Calculated properties

When Mg4Ba9H in I4/m is calculated with r²SCAN, the field gradient Vzz (Mg) is -0.51 ×10²¹ V/m², the field gradient's asymmetry (Mg) is 0.52, the quadrupole coupling size (Mg) is 2.44 MHz, the highest NQR line (Mg) is 0.699 MHz and the field gradient Vzz (H) is -0.03 ×10²¹ V/m².
We ran r²SCAN on KLi2AsS4 in I-42m and found that its field gradient Vzz (S) is 22.1 ×10²¹ V/m², its field gradient's asymmetry (S) is 0.13, its quadrupole coupling size (S) is 37.1 MHz and its highest NQR line (S) is 18.6 MHz.
When Ga6InMg6 in Immm is calculated with r²SCAN, the field gradient Vzz (In) is 7.63 ×10²¹ V/m², the field gradient's asymmetry (In) is 0.08, the quadrupole coupling size (In) is 142 MHz and the highest NQR line (In) is 23.7 MHz.
When BiY2TeO8 in Cmmm is calculated with r²SCAN, the field gradient Vzz (Te) is 5.42 ×10²¹ V/m² and the field gradient's asymmetry (Te) is 0.89.